First-principles data

According to r2SCAN+U, β-FeB4O7 has a cell volume V (Z = 4) of 369.6 Å³. At the DFT-PBEsol level, zinc-blende GaP shows a unit cell volume (8 atoms) of 160.6 Å³ and a volume per atom of 20.07 Å³. At the MS2 level, orthorhombic ZrAuAg2 in Pmm2 shows a conventional cell volume (4 atoms) of 72.66 Å³. According to DFT-r2SCAN, trigonal Y2CdZn2Si in P3m1 has a volume of the conventional unit cell of 125.2 Å³, a number of formula units Z of 1 and a volume per atom of 20.87 Å³. According to PBE+D3(BJ), CdZnS2 in P-4m2 has a unit cell volume of 90.18 Å³ and a number of formula units Z of 1. According to BLYP, trigonal Te in P3121 has a volume of the conventional unit cell of 124.5 Å³ and a number of atoms in the cell of 3. According to DFT-r2SCAN, tetragonal Cs2Zr9Ru12Al5Sb2 in P-4m2 has a volume of the unit cell (Z = 1) of 655.8 Å³ and a volume per atom of 21.86 Å³. According to DFT-PBEsol, half-Heusler TiNiGe in F-43m has a unit cell volume of 174.8 Å³ and a number of formula units Z of 4. At the PET-MAD-S 1.6 (machine-learned potential) level, tetragonal YNbO4 in I41/a shows a unit cell volume (Z = 4) of 297.8 Å³. At the DFT-PBE level, α-CoI2 in P-3m1 shows a conventional cell volume of 96.33 Å³, a number of atoms in the cell of 3 and a volume per atom of 32.11 Å³. At the DFT-r2SCAN level, Sc4CoZn3 in P4/mmm shows a volume of the unit cell (Z = 1) of 142.2 Å³. At the TPSS level, tetragonal AuGaTeSe in P4mm shows a conventional cell volume of 180.8 Å³, a number of formula units Z of 2 and a volume per atom of 22.60 Å³. At the r2SCAN+SOC level, La3Zn2Al in P4/mmm shows a cell volume V of 161.2 Å³, a number of formula units Z of 1 and a volume per atom of 26.86 Å³. At the WC level, Zr2Ti2SnSb in I4mm shows a cell volume V of 244.4 Å³ and a number of formula units Z of 2. At the DFT-HSE06 level, Fe3Al in Fm-3m (remark: doubtful: the cells may be in different spin or electronic states, so their differences needn't come from the stated change) shows a volume of the conventional unit cell of 203.6 Å³ and a number of formula units Z of 4. At the PET-OMat-S (machine-learned potential) level, orthorhombic Ta2MoSiN2 in Amm2 shows a conventional cell volume (Z = 2) of 160.6 Å³. According to SOGGA11, hexagonal SrZn5 in P6/mmm has a volume of the unit cell of 131.5 Å³ and a number of atoms in the cell of 6. At the DFT-PBEsol level, ZrGe2 in Cmcm shows a cell volume V of 212.7 Å³ and a number of atoms in the cell of 12. According to DFT-PBEsol, tetragonal SnVGe2 in P-4m2 has a conventional cell volume of 101.1 Å³, a number of formula units Z of 1 and a volume per atom of 25.27 Å³. According to DFT-HSE06, trigonal FeCo9Pd2 in P3m1 has a unit cell volume of 154.4 Å³ and a number of formula units Z of 1. According to r2SCAN+rVV10, trigonal TbMgInCl6 in P-31c has a unit cell volume (Z = 2) of 522.7 Å³. According to WC, tetragonal TaNbWRu in P4mm has a volume of the unit cell (Z = 1) of 64.40 Å³. At the MACE-MPA-0 (machine-learned potential) level, BaZrP2O8 in P-3m1 shows a cell volume (Z = 1) of 191.0 Å³. At the DFT (LDA) level, Mg2Si in Fm-3m shows a volume of the conventional unit cell of 249.6 Å³ and a number of formula units Z of 4. At the mBEEF level, monoclinic Ag2H6N2IBr in Pm (remark: doubtful: it relaxed to a cell whose proportions differ from the given one's by over 8%) shows a unit-cell volume of 213.2 Å³ and a number of atoms in the cell of 12. At the DFT-r2SCAN level, monoclinic IrP2 in P21/c shows a unit cell volume (Z = 4) of 183.4 Å³ and a volume per atom of 15.28 Å³. At the SevenNet-0 (machine-learned potential) level, tetragonal Mg5S4Te in I-4m2 shows a unit cell volume of 501.0 Å³, a number of atoms in the cell of 20 and a volume per atom of 25.05 Å³. At the rev-vdW-DF2 level, orthorhombic K2Li2TiTe4 in C222 shows a volume of the unit cell (Z = 2) of 587.6 Å³. According to r2SCAN+rVV10, C13H14BrNO3 in C2 has a unit cell volume of 1225 Å³, a number of atoms in the cell of 128 and a volume per atom of 9.570 Å³. At the DFT-HSE06 level, tetragonal NaMnSb in P4/nmm shows a volume of the unit cell (Z = 2) of 153.4 Å³. According to TPSS, cubic BeAlCo2 in Fm-3m has a cell volume V of 160.9 Å³ and a number of atoms in the cell of 16. According to PBE0, tetragonal MgBeTe2 in I-42d has a conventional cell volume (Z = 4) of 440.3 Å³.